r²SCAN run on Hg₂GeSiP₄ in I4̄, tetragonal finished: field gradient Vzz (Ge) = -0.38 ×10²¹ V/m², field gradient's asymmetry (Ge) = 0.00, quadrupole coupling size (Ge) = 1.78 MHz, highest NQR line (Ge) = 0.297 MHz, field gradient's asymmetry (Si) = 0.00
r2SCAN+rVV10 run on Ca2As2Te in I4/mmm finished: field gradient Vzz (Ca) = -0.24 ×10²¹ V/m², field gradient's asymmetry (Ca) = 0.00, quadrupole coupling size (Ca) = 0.232 MHz, highest NQR line (Ca) = 0.050 MHz, field gradient Vzz (As) = -34.1 ×10²¹ V/m², field gradient's asymmetry (As) = 0.00
r²SCAN run on YRh₂IrC in P4/mmm, tetragonal finished: field gradient Vzz (Y) = 1.89 ×10²¹ V/m², field gradient's asymmetry (Y) = 0.00, field gradient Vzz (C) = -1.16 ×10²¹ V/m², field gradient's asymmetry (C) = 0.00
r2SCAN+rVV10 run on RbNa2Te2 in P21/m finished: field gradient Vzz (Rb) = 2.41 ×10²¹ V/m², field gradient's asymmetry (Rb) = 0.41, quadrupole coupling size (Rb) = 7.78 MHz, highest NQR line (Rb) = 4.00 MHz
r2SCAN+rVV10 run on Cs2ThBr4F2 in C2/m finished: field gradient Vzz (Cs) = 4.57 ×10²¹ V/m², field gradient's asymmetry (Cs) = 0.57, quadrupole coupling size (Cs) = 0.379 MHz, highest NQR line (Cs) = 0.078 MHz, field gradient Vzz (Th) = -53.6 ×10²¹ V/m², field gradient's asymmetry (Th) = 0.14
r²SCAN run on Y₂AlGe₃ in Pnma, orthorhombic finished: field gradient Vzz (Al) = 0.94 ×10²¹ V/m², field gradient's asymmetry (Al) = 0.07, quadrupole coupling size (Al) = 3.32 MHz, highest NQR line (Al) = 0.994 MHz
r²SCAN run on SrIrAs₂ in Cmcm, orthorhombic finished: field gradient Vzz (Sr) = -0.58 ×10²¹ V/m², field gradient's asymmetry (Sr) = 0.76, quadrupole coupling size (Sr) = 4.27 MHz, highest NQR line (Sr) = 0.678 MHz
r2SCAN+U run on NaFeCrF₆ in P321, trigonal finished: field gradient Vzz (Na) = -0.37 ×10²¹ V/m², field gradient's asymmetry (Na) = 0.64, quadrupole coupling size (Na) = 0.939 MHz, highest NQR line (Na) = 0.501 MHz, field gradient Vzz (Fe) = 21.3 ×10²¹ V/m², field gradient's asymmetry (Fe) = 0.18
r2SCAN+U run on ordered Cu₂Br₀.₅Cl₂.₅ in Pmmn, orthorhombic finished: field gradient Vzz (Br) = -12.9 ×10²¹ V/m², field gradient's asymmetry (Br) = 0.35, quadrupole coupling size (Br) = 96.2 MHz, highest NQR line (Br) = 49.1 MHz
r2SCAN+U+rVV10 run on MoSe2Cl12 in Fdd2 finished: field gradient Vzz (Mo) = -13.3 ×10²¹ V/m², field gradient's asymmetry (Mo) = 0.05, quadrupole coupling size (Mo) = 7.07 MHz, highest NQR line (Mo) = 2.12 MHz, field gradient Vzz (Se) = -15.0 ×10²¹ V/m², field gradient's asymmetry (Se) = 0.12
r2SCAN+rVV10 run on RbAgMg2Br6 in C2/c finished: field gradient Vzz (Rb) = -2.97 ×10²¹ V/m², field gradient's asymmetry (Rb) = 0.12, quadrupole coupling size (Rb) = 9.57 MHz, highest NQR line (Rb) = 4.80 MHz, field gradient Vzz (Ag) = -6.15 ×10²¹ V/m², field gradient's asymmetry (Ag) = 0.02
r²SCAN run on Mn₆CN in R3̄, rhombohedral finished: field gradient Vzz (N) = -0.66 ×10²¹ V/m², field gradient's asymmetry (N) = 0.76, quadrupole coupling size (N) = 0.327 MHz, highest NQR line (N) = 0.308 MHz
r²SCAN run on La₅Sc₄Ag₄ in I4/m, tetragonal finished: field gradient Vzz (Sc) = 2.19 ×10²¹ V/m², field gradient's asymmetry (Sc) = 0.23, quadrupole coupling size (Sc) = 11.6 MHz, highest NQR line (Sc) = 2.48 MHz, field gradient Vzz (Ag) = -8.98 ×10²¹ V/m², field gradient's asymmetry (Ag) = 0.93
r²SCAN run on Ca₂YRhO₆ in P2₁/c, monoclinic finished: field gradient Vzz (Ca) = -2.50 ×10²¹ V/m², field gradient's asymmetry (Ca) = 0.56, quadrupole coupling size (Ca) = 2.46 MHz, highest NQR line (Ca) = 0.511 MHz, field gradient Vzz (Y) = 2.35 ×10²¹ V/m², field gradient's asymmetry (Y) = 0.75
r²SCAN run on Ta₅Mn₄Rh in P4/mmm, tetragonal finished: field gradient Vzz (Rh) = -3.84 ×10²¹ V/m², field gradient's asymmetry (Rh) = 0.00
r2SCAN+U run on FeV₃O₈ in Cm, monoclinic finished: field gradient Vzz (Fe) = 6.51 ×10²¹ V/m², field gradient's asymmetry (Fe) = 0.14